First-principles data

Within r²SCAN+rVV10, RbAgHfTe<sub>3</sub> (P2<sub>1</sub>/m, no. 11) is found to have a m<sub>e</sub>* along b of 0.26 mₑ, an effective electron mass in the a direction of 0.93 mₑ and an effective mass of electrons along the ab-plane normal of 22 mₑ.